Calculated properties

LDA gives LiSeAsS in Cm, monoclinic an extinction coefficient k at 193 nm of 1.846.